First-principles data

r2SCAN gives Zn4Sn3SiP8 (C2) a conventional cell volume (32 atoms) of 691.9 Å³.

r2SCAN predicts that CaLa4Y2 (R-3m) has a conventional cell volume (hexagonal axes) of 789.8 Å³ and a number of atoms in the cell of 21.

r2SCAN+rVV10 gives La5CeP6 (No. 12) a conventional cell volume (Z = 2) of 654.7 Å³.

PET-OMat-S (machine-learned potential) predicts that MgZnO2 (I41/amd) has a conventional cell volume of 158.8 Å³, a number of atoms in the cell of 16 and a volume per atom of 9.924 Å³.

r2SCAN predicts that CoCu2Al2 (No. 44) has a conventional cell volume (10 atoms) of 123.2 Å³.

PBEsol predicts that Rb2KAsCl5F (No. 107) has a conventional cell volume (Z = 2) of 576.5 Å³.

LDA gives Lu3PbC (No. 221) a conventional cell volume (5 atoms) of 100.9 Å³ and a volume per atom of 20.18 Å³.

PBEsol gives La8Bi2SbAs3Te2 (No. 2) a conventional cell volume of 509.2 Å³, a number of formula units Z of 1 and a volume per atom of 31.83 Å³.

r2SCAN predicts that Cu2AlInSeSTe2 (No. 1) has a conventional cell volume (8 atoms) of 199.7 Å³.

r2SCAN predicts that NaLi2Se9 (No. 44) has a conventional cell volume of 591.0 Å³ and a number of atoms in the cell of 24.

PBEsol gives Pd3In4 (No. 123) a conventional cell volume (Z = 1) of 132.7 Å³.

r2SCAN gives KNa (No. 194) a conventional cell volume of 670.7 Å³, a number of formula units Z of 6 and a volume per atom of 55.89 Å³.